Compound & Case & Method & Unit-cell edge length a [angstrom] & Lattice constant c [angstrom] & Average distance from the impurity site to the 4 nearest atoms [angstrom] & Lattice volume change on a per-atom basis [%] \\
\hline
chalcopyrite copper aluminum diselenide & Ag_{Cu} defect, Ag doping level: 10% & HSE06 & 5.668 & 11.06 & 2.616 & 1.240 \\